orthorhombic LuLiK2As2 (space group No. 72) by DFT-r2SCAN → r2SCAN gap without the coupling 1.67 eV
cubic ScLiCs2Cl6 (space group No. 225) by DFT-r2SCAN → r2SCAN gap without the coupling 4.25 eV